DFT results

DFT-HSE06 gives AgAuIn2 (P-3m1) a unit cell volume (4 atoms) of 91.49 Å³.
r²SCAN+D3(BJ) gives disodium tellurate (I4/mmm) a unit cell volume of 178.5 Å³, a number of atoms in the cell of 14 and a volume per atom of 12.75 Å³.
BEEF-vdW predicts that CdHg5S4Se2 (P1) has a volume of the unit cell (12 atoms) of 333.8 Å³.
optB88-vdW gives Ti2N2ClBr (Pmm2) a unit cell volume of 105.7 Å³, a number of atoms in the cell of 6 and a volume per atom of 17.61 Å³.
DFT-r2SCAN gives Ba3Ag4Sn4 (Immm) a cell volume V (22 atoms) of 661.8 Å³.
DFT-PBEsol gives CaNi5AlGa (Cmcm) a volume of the unit cell of 410.1 Å³, a number of atoms in the cell of 32 and a volume per atom of 12.82 Å³.
rSCAN predicts that LiZrIrNi (F-43m) has a unit cell volume of 235.4 Å³ and a number of atoms in the cell of 16.
r²SCAN+rVV10 predicts that NaCoF6 (R-3) has a unit-cell volume (hexagonal axes, 24 atoms) of 290.5 Å³.